Computed values

With r²SCAN, we obtain for trigonal calcium magnesium nitride (CaMg₂N₂) in P3̄m1 a unit cell volume of 65.80 Å³ and a number of formula units Z of 1.
With LDA, we obtain for Ga5N2As3 in Imm2 a unit cell volume of 341.6 Å³ and a number of formula units Z of 2.
With r2SCAN+rVV10, we obtain for orthorhombic YMg₃AsP₂ in Pnma a unit cell volume (Z = 4) of 631.1 Å³.
Calculations on monoclinic CsRb₂I₃Br₆ in C2/m with PBEsol yield a unit cell volume of 892.6 Å³ and a number of atoms in the cell of 24.
Calculations on orthorhombic Mn-Fe-Co-Ni compound MnFe₂Co₂Ni₇ in Amm2 with SevenNet-0 (machine-learned potential) yield a unit cell volume of 265.1 Å³ and a number of atoms in the cell of 24.
Calculations on K2Cu11S7 in C2 with r²SCAN yield a unit cell volume (40 atoms) of 688.4 Å³ and a volume per atom of 17.21 Å³.
With r²SCAN, we obtain for tetragonal CaAlBO₄ in I4̄ a unit cell volume (Z = 2) of 163.0 Å³.
Calculations on monoclinic InGa₄As₄Sb in Cm with SevenNet-l3i5 (machine-learned potential) yield a unit cell volume of 520.4 Å³, a number of atoms in the cell of 20 and a volume per atom of 26.02 Å³.